Computed values

formula  space group  method  remark  cell volume (Z = 2) [Å³]
barium tritelluride  P-421m, tetragonal  PET-OMat-S (machine-learned potential)  doubtful  286.1